{"compound": "NiAs-type PtSb", "space_group": "P63/mmc", "method": "SevenNet-0 (machine-learned potential)", "cell volume (Z = 2) [Å³]": 85.27}
{"compound": "BiScO₃", "space_group": "#156", "method": "GGA-PBE", "cell volume (5 atoms) [Å³]": 68.95}
{"compound": "LaRh", "space_group": "Cmcm", "method": "GGA-PBE", "cell volume (8 atoms) [Å³]": 191.4, "volume per atom [Å³]": 23.92}
{"compound": "Ti2MoCo2IrSi3", "space_group": "Pm", "method": "PET-OMat-S (machine-learned potential)", "cell volume (9 atoms) [Å³]": 120.8}
{"compound": "Hg₃Bi₂", "space_group": "#224", "method": "GGA-PBEsol", "cell volume [Å³]": 334.4, "number of formula units Z": 2}
{"compound": "triplite-type Cd₂(PO₄)F", "method": "r²SCAN", "cell volume (64 atoms) [Å³]": 844.8, "volume per atom [Å³]": 13.20}
{"compound": "La₃CuO₂S₃", "space_group": "#62", "method": "r2SCAN+rVV10", "cell volume (36 atoms) [Å³]": 686.5}
{"compound": "Y₄N₃", "space_group": "#139", "method": "HSE", "cell volume (14 atoms) [Å³]": 235.7}
{"compound": "CdGeO3", "space_group": "C2/c", "method": "HSE", "cell volume [Å³]": 528.0, "number of atoms in the cell": 40, "volume per atom [Å³]": 13.20}
{"compound": "Pd₄Bi", "space_group": "#87", "method": "r²SCAN", "cell volume [Å³]": 167.4, "number of atoms in the cell": 10}
{"compound": "Mg₂InSbN₄", "space_group": "#31", "method": "r2SCANh", "cell volume (16 atoms) [Å³]": 221.0}
{"compound": "Rb₂Po", "space_group": "#225", "method": "r2SCAN+rVV10", "cell volume [Å³]": 647.5, "number of formula units Z": 4}